First-principles data

Task: estimate the r²SCAN result for Pd5Se4 (space group P2_1/c).
Answer: states at the Fermi level per eV per atom of its element (Pd 4d) 0.33 and states at the Fermi level per eV per atom of its element (Se 4p) 0.36

Task: estimate the r²SCAN result for thulium nickel borocarbide (space group I4/mmm).
Answer: states at the Fermi level per eV per atom of its element (Tm 5d) 0.54, states at the Fermi level per eV per atom of its element (Ni 3d) 0.80, states at the Fermi level per eV per atom of its element (B 2p) 0.27 and states at the Fermi level per eV per atom of its element (C 2p) 0.12

Task: estimate the r²SCAN result for Ca4Pd3Au (space group P4/mmm).
Answer: states at the Fermi level per eV per atom of its element (Ca 3d) 0.24, states at the Fermi level per eV per atom of its element (Pd 4d) 0.090 and states at the Fermi level per eV per atom of its element (Au 5d) 0.032

Task: estimate the r²SCAN result for CaNi2Ga3 (space group Cmcm).
Answer: states at the Fermi level per eV per atom of its element (Ca 3d) 0.41, states at the Fermi level per eV per atom of its element (Ni 3d) 0.57, states at the Fermi level per eV per atom of its element (Ga 4s) 0.037 and states at the Fermi level per eV per atom of its element (Ga 4p) 0.36